Simulation summary

crystal	space group	theory	remark	bulk over shear modulus	longitudinal sound speed [km/s]	transverse sound speed [km/s]	mean sound speed [km/s]	Debye temperature [K]	minimum lattice thermal conductivity [W/(m K)]
CaAl₁₁	I4₁/amd, no. 141	r2SCAN	metallic, and in good metals electrons carry most of the heat	3.30	6.40	2.97	3.35	379	1.0